DFT results

Task: estimate the r2SCAN meta-GGA result for VGaS₂ [R3̄m].
Answer: conventional cell volume (hexagonal axes) 214.9 Å³ and number of formula units Z 3